First-principles data

r2SCAN run on Ti3Nb2Mo (P21/m) finished: net magnetic moment = 0.00 μB per formula unit
LDA run on CdCoOS (P4/nmm) (remark: another spin order may be lower) finished: net magnetic moment = 0.83 μB per formula unit
r2SCAN+U+rVV10 run on MgFe2Br6 (Pnnm) finished: net magnetic moment = 0.00 μB per formula unit
PBE run on TbCoGa₅ (P4/mmm) (remark: 4f moments left out) finished: net magnetic moment = 0.00 μB per formula unit
r2SCAN+rVV10 run on Sc₂SnO₂ (I4/mmm) finished: net magnetic moment = 0.00 μB per formula unit
r2SCAN+U run on Na₄Cu₃FeO₈ (C2/m) (remark: the magnetic order is undecided) finished: net magnetic moment = 5.00 μB per formula unit
r2SCAN run on PdB3 (P1) finished: net magnetic moment = 0.00 μB per formula unit
PBEsol run on MnZnO2 (P-6m2) (remark: not the ground state) finished: net magnetic moment = 4.92 μB per formula unit
r2SCAN run on Ti₅Co₄Al (P4/mmm) finished: net magnetic moment = 4.67 μB per formula unit
r2SCAN run on PbBi₂Si₃O₉(TeO₃) (P2₁3) finished: net magnetic moment = 0.00 μB per formula unit
r2SCAN run on Th₃Ni₂RuAl₃ (P6̄2m) finished: net magnetic moment = 0.00 μB per formula unit
PBE run on IrCo₂Al (P4/mmm) (remark: doubtful; another spin order may be lower) finished: net magnetic moment = 0.55 μB per formula unit
r2SCAN run on Li₂B (Immm) finished: net magnetic moment = 0.00 μB per formula unit
rev-vdW-DF2 run on MgI₂·2H₂O (C2/m) finished: net magnetic moment = 0.00 μB per formula unit
r2SCAN+U run on K6Lu5VO12 (R3m) finished: net magnetic moment = 0.00 μB per formula unit
r2SCAN+rVV10 run on Zr₂SnO₂ (I4/mmm) finished: net magnetic moment = 0.00 μB per formula unit
r2SCAN+rVV10 run on NH₄In₄Br₅ (Cmm2) finished: net magnetic moment = 0.00 μB per formula unit
PBE+U run on NiReF6 (R-3) finished: net magnetic moment = 1.00 μB per formula unit
PBEsol run on FeIr₄Rh₃ (C2/m) (remark: other calculations of this phase find no net moment) finished: net magnetic moment = 2.79 μB per formula unit
r2SCAN run on In₃AlO₆ (R3̄) finished: net magnetic moment = 0.00 μB per formula unit
r2SCAN run on SnMoO₄ (Cc) finished: net magnetic moment = 0.00 μB per formula unit
r2SCAN run on YZn₃P₃ (P6₃/mmc) finished: net magnetic moment = 0.00 μB per formula unit
HSE06 run on Li8SnO6 (Cm) finished: net magnetic moment = 0.00 μB per formula unit
r2SCAN run on K₃Gd₃O₅NH (C2/m) (remark: the magnetic order is undecided) finished: net magnetic moment = 0.00 μB per formula unit
HSE06 run on Cs₄IrS₂O₂ (P1̄) (remark: another spin order may be lower) finished: net magnetic moment = 1.00 μB per formula unit
r2SCAN run on K₂Sn₂S₅ (C2/c) finished: net magnetic moment = 0.00 μB per formula unit
PBE run on KLuCl₄ (P2/c) finished: net magnetic moment = 0.00 μB per formula unit
r2SCAN run on CsLa₂CuSe₆ (C2/m) finished: net magnetic moment = 0.00 μB per formula unit
r2SCAN+U run on Lu₇GaW₈O₃₂ (C2) (remark: the magnetic order is undecided) finished: net magnetic moment = 4.00 μB per formula unit
r2SCAN+U run on FeAlF₆ (Fm3̄m) finished: net magnetic moment = 0.00 μB per formula unit
r2SCAN+U run on SrCrF₆ (C2/m) (remark: the magnetic order is undecided) finished: net magnetic moment = 2.0 μB per formula unit
r2SCAN run on ZnMn₃CrS₅ (C2) finished: net magnetic moment = 0.00 μB per formula unit